{"formula": "K3Mn2SnBr9", "sg": "P-3m1", "xc": "r²SCAN+U+rVV10", "average Bader charge of K [e]": 0.90, "average Bader charge of Mn [e]": 1.35, "average Bader charge of Sn [e]": 1.23, "average Bader charge of Br [e]": -0.74}
{"formula": "HfPdGa", "sg": "P-62m", "xc": "DFT-r2SCAN", "average Bader charge of Hf [e]": 1.71, "average Bader charge of Pd [e]": -1.53, "average Bader charge of Ga [e]": -0.18}
{"formula": "K3NaO8Tc2", "sg": "C2/m", "xc": "DFT-r2SCAN", "average Bader charge of K [e]": 0.88, "average Bader charge of Na [e]": 0.89, "average Bader charge of Tc [e]": 2.34, "average Bader charge of O [e]": -1.03}
{"formula": "KLiZn2O3", "sg": "P42/mnm", "xc": "DFT-r2SCAN", "average Bader charge of K [e]": 0.83, "average Bader charge of Li [e]": 0.87, "average Bader charge of Zn [e]": 1.22, "average Bader charge of O [e]": -1.38}
{"formula": "Y6NiSi2S14", "sg": "P3", "xc": "DFT-r2SCAN", "average Bader charge of Y [e]": 2.05, "average Bader charge of Ni [e]": 0.83, "average Bader charge of Si [e]": 2.72, "average Bader charge of S [e]": -1.33}
{"formula": "C24H14N2", "sg": "P21", "xc": "r²SCAN+rVV10", "average Bader charge of C [e]": 0.05, "average Bader charge of N [e]": -1.26}
{"formula": "Cr3O9Sc", "sg": "Cc", "xc": "r²SCAN+U", "average Bader charge of Sc [e]": 2.18, "average Bader charge of Cr [e]": 2.16, "average Bader charge of O [e]": -0.96}
{"formula": "Sr2Ca(BO3)2", "sg": "C2/m", "xc": "DFT-r2SCAN", "average Bader charge of Sr [e]": 1.64, "average Bader charge of Ca [e]": 1.59, "average Bader charge of B [e]": 2.39, "average Bader charge of O [e]": -1.61}
{"formula": "Pd5Te", "sg": "C2/m", "xc": "DFT-r2SCAN", "average Bader charge of Pd [e]": -0.10, "average Bader charge of Te [e]": 0.50}
{"formula": "I6InK3Tl2", "sg": "C2/m", "xc": "r²SCAN+rVV10", "average Bader charge of K [e]": 0.82, "average Bader charge of Tl [e]": 0.60, "average Bader charge of In [e]": 0.64, "average Bader charge of I [e]": -0.72}
{"formula": "PTeTi", "sg": "Immm", "xc": "DFT-r2SCAN", "average Bader charge of Ti [e]": 1.49, "average Bader charge of P [e]": -0.84, "average Bader charge of Te [e]": -0.64}
{"formula": "As3P", "sg": "Pmm2", "xc": "DFT-r2SCAN", "average Bader charge of As [e]": 0.07, "average Bader charge of P [e]": -0.22}
{"formula": "Al2AuGaYb", "sg": "I4mm", "xc": "DFT-r2SCAN", "average Bader charge of Yb [e]": 1.46, "average Bader charge of Au [e]": -2.65, "average Bader charge of Ga [e]": -1.70, "average Bader charge of Al [e]": 1.44}
{"formula": "B2TeTi5", "sg": "I4/mcm", "xc": "DFT-r2SCAN", "average Bader charge of Ti [e]": 1.12, "average Bader charge of B [e]": -1.85, "average Bader charge of Te [e]": -1.90}
{"formula": "AgF6K2Pd", "sg": "Fm-3m", "xc": "DFT-r2SCAN", "average Bader charge of K [e]": 0.92, "average Bader charge of Ag [e]": 1.02, "average Bader charge of Pd [e]": 1.44, "average Bader charge of F [e]": -0.71}
{"formula": "GaMn6ScSn5", "sg": "P-6m2", "xc": "DFT-r2SCAN", "average Bader charge of Sc [e]": 1.51, "average Bader charge of Mn [e]": 0.24, "average Bader charge of Ga [e]": -0.63, "average Bader charge of Sn [e]": -0.47}
{"formula": "AsEuFZn", "sg": "P4/nmm", "xc": "DFT-r2SCAN", "average Bader charge of Eu [e]": 1.58, "average Bader charge of Zn [e]": 0.49, "average Bader charge of As [e]": -1.22, "average Bader charge of F [e]": -0.85}
{"formula": "Zr6SiAs2", "sg": "P-62m", "xc": "DFT-r2SCAN", "average Bader charge of Zr [e]": 1.00, "average Bader charge of Si [e]": -2.18, "average Bader charge of As [e]": -1.90}
{"formula": "La2ZrRh4Ge3", "sg": "P-4m2", "xc": "DFT-r2SCAN", "average Bader charge of La [e]": 1.54, "average Bader charge of Zr [e]": 1.45, "average Bader charge of Rh [e]": -0.97, "average Bader charge of Ge [e]": -0.23}
{"formula": "BiLa7", "sg": "Fm-3m", "xc": "DFT-r2SCAN", "average Bader charge of La [e]": 0.24, "average Bader charge of Bi [e]": -1.67}
{"formula": "H-BLaO3", "sg": "P21/m", "xc": "DFT-r2SCAN", "average Bader charge of La [e]": 2.27, "average Bader charge of B [e]": 2.40, "average Bader charge of O [e]": -1.55}
{"formula": "Si3Ti2", "sg": "Fmmm", "xc": "DFT-r2SCAN", "average Bader charge of Ti [e]": 1.30, "average Bader charge of Si [e]": -0.87}
{"formula": "CuMg4Rh2", "sg": "R-3m", "xc": "DFT-r2SCAN", "average Bader charge of Mg [e]": 1.51, "average Bader charge of Rh [e]": -2.67, "average Bader charge of Cu [e]": -0.71}
{"formula": "AuCa2Si3", "sg": "Fmmm", "xc": "DFT-r2SCAN", "average Bader charge of Ca [e]": 1.43, "average Bader charge of Au [e]": -1.50, "average Bader charge of Si [e]": -0.45}
{"formula": "BiS3Sb", "sg": "C2/m", "xc": "r²SCAN+rVV10", "average Bader charge of Bi [e]": 1.36, "average Bader charge of Sb [e]": 1.22, "average Bader charge of S [e]": -0.86}
{"formula": "CuIn8Sc2", "sg": "P4/mmm", "xc": "DFT-r2SCAN", "average Bader charge of Sc [e]": 1.38, "average Bader charge of Cu [e]": -0.34, "average Bader charge of In [e]": -0.30}
{"formula": "Ag2CeSe4Tl2", "sg": "C2/m", "xc": "r²SCAN+rVV10", "average Bader charge of Tl [e]": 0.57, "average Bader charge of Ag [e]": 0.23, "average Bader charge of Ce [e]": 1.81, "average Bader charge of Se [e]": -0.85}
{"formula": "CoMnTa4", "sg": "I422", "xc": "DFT-r2SCAN", "average Bader charge of Ta [e]": 0.57, "average Bader charge of Mn [e]": -0.85, "average Bader charge of Co [e]": -1.45}
{"formula": "MgO6OsSr", "sg": "P312", "xc": "DFT-r2SCAN", "average Bader charge of Sr [e]": 1.71, "average Bader charge of Mg [e]": 1.76, "average Bader charge of Os [e]": 3.00, "average Bader charge of O [e]": -1.08}
{"formula": "NaPrSe2", "sg": "R-3m", "xc": "r²SCAN+rVV10", "average Bader charge of Na [e]": 0.86, "average Bader charge of Pr [e]": 1.89, "average Bader charge of Se [e]": -1.37}
{"formula": "CaCl6Cs2Sr", "sg": "Fm-3m", "xc": "r²SCAN+rVV10", "average Bader charge of Cs [e]": 0.89, "average Bader charge of Sr [e]": 1.61, "average Bader charge of Ca [e]": 1.59, "average Bader charge of Cl [e]": -0.83}
{"formula": "FeIrRuW", "sg": "Pmmm", "xc": "DFT-r2SCAN", "average Bader charge of W [e]": 0.96, "average Bader charge of Fe [e]": 0.43, "average Bader charge of Ru [e]": -0.37, "average Bader charge of Ir [e]": -1.01}